{"compound": "Hf2Co5ZnB2", "space_group": "#127", "method": "r²SCAN", "V_zz(Hf) [×10²¹ V/m²]": -12.5, "EFG asymmetry (Hf)": 0.15, "magnitude of the Hf quadrupole coupling constant [MHz]": 1015, "Hf NQR frequency ν_NQR (highest line) [MHz]": 217, "V_zz(Zn) [×10²¹ V/m²]": 1.77, "EFG asymmetry (Zn)": 0.00}
{"compound": "ordered Cu3Ta0.6Nb0.4S4", "space_group": "#111", "method": "HSE", "calculated E_g (with SOC) [eV]": 2.66}
{"compound": "HfZrC2", "space_group": "R-3m", "method": "r²SCAN", "density of states at the Fermi energy including spin-orbit interaction [per eV per atom]": 0.13, "binding energy per atom relative to free atoms (SOC included) [eV atom⁻¹]": 7.75}
{"compound": "ordered ZnSiAs0.5P1.5", "space_group": "#5", "system": "(101) facet", "method": "r²SCAN", "surface energy per unit area [J m⁻²]": 0.9}
{"compound": "BaSr2MgSi2O8", "space_group": "#164", "method": "r2SCAN+rVV10", "shear elastic modulus [GPa]": 73, "E-modulus [GPa]": 181}
{"compound": "Co contact to β-Ga2O3(100)", "method": "r²SCAN", "interfacial energy [J m⁻²]": 2.50}
{"compound": "Sr3NiC4", "space_group": "#12", "method": "r²SCAN", "average Sr Bader charge [e]": 1.40, "average Ni Bader charge [e]": -0.31, "average C Bader charge [e]": -0.97}
{"compound": "CaPd4Bi2", "space_group": "P42/mnm", "method": "GGA-PBEsol", "density of states within about 0.4 eV of the Fermi energy [states/eV per atom]": 0.534}
{"compound": "AgNiSbS3", "space_group": "#19", "method": "r²SCAN", "m_e* [m_e]": 1.30}
{"compound": "film of Im-3m Mo(110) on P-6m2 LiPd(10-11)", "method": "r2SCAN+rVV10", "work of separation (WoS) [J m⁻²]": 3.19, "shortest nearest-neighbor distance across the interface [Å]": 2.60, "contact potential difference (CPD) [eV]": 0.90}
{"compound": "C3H6N8O", "space_group": "P21/c", "method": "r2SCAN+rVV10", "shortest H–N bond length [Å]": 1.02, "shortest C–N bond length [Å]": 1.29, "first-neighbor distance r(N–N) [Å]": 1.31, "shortest C–O bond length [Å]": 1.36}
{"compound": "Be2SbN3", "space_group": "Cmc21", "system": "at 10 GPa", "method": "GGA-PBEsol", "remark": "without LO-TO splitting", "highest Γ-point phonon frequency [cm⁻¹]": 807}
{"compound": "AgZn2Ga", "space_group": "#44", "method": "r²SCAN", "ρ × λ (worst axis) [×10⁻¹⁶ Ω m²]": 11.2}
{"compound": "Y3AsP2", "space_group": "P-3m1", "method": "r²SCAN", "Fermi-level DOS projected onto Y 4d orbitals (per eV per Y atom)": 0.077, "Fermi-level DOS projected onto As 4s orbitals (per eV per As atom)": 0.00, "Fermi-level DOS projected onto As 4p orbitals (per eV per As atom)": 0.085, "Fermi-level DOS projected onto P 3p orbitals (per eV per P atom)": 0.065}
{"compound": "Ca2Al2SiO7", "space_group": "P-421m", "method": "r²SCAN", "remark": "signs depend on the cell's orientation", "piezoelectric coefficient d14 [pC/N]": 8.6, "piezoelectric coefficient d36 [pC/N]": 0.6}
{"compound": "film of P6_3/mmc Zr(10-10) on P6_3/mmc MnTe(10-12)", "method": "r2SCAN+rVV10", "shortest nearest-neighbor distance across the interface [Å]": 2.71, "dipole potential step across the interface [eV]": -0.34}